HSE06 hybrid DFT run on Cu₄Si₄As₄SeS₃ [#6] finished: unit-cell volume = 315.4 Å³, number of atoms in the cell = 16
DFT (PBE) run on Mo₃Hf₂Ge₄ [#14] finished: unit-cell volume (18 atoms) = 300.2 Å³
DFT (PBEsol) run on Co₈MoTa₂Ti [#156] finished: unit-cell volume (Z = 1) = 143.0 Å³, volume per atom = 11.92 Å³
rev-vdW-DF2 run on SnH₄ [#88] finished: unit-cell volume = 340.2 Å³, number of atoms in the cell = 20, volume per atom = 17.01 Å³
PET-OMAD-S (machine-learned potential) run on Ru₂La₂GeSi [#99] finished: unit-cell volume = 127.2 Å³, number of formula units Z = 1
DFT (PBEsol) run on Au₈TaSc [#83] finished: unit-cell volume = 172.1 Å³, number of atoms in the cell = 10, volume per atom = 17.21 Å³
PET-OMat-S (machine-learned potential) run on Au₉Pd₂Li [#164] finished: unit-cell volume = 205.1 Å³, number of atoms in the cell = 12, volume per atom = 17.09 Å³
DFT (PBEsol) run on Cr₄TiHf [#51] finished: unit-cell volume = 163.9 Å³, number of formula units Z = 2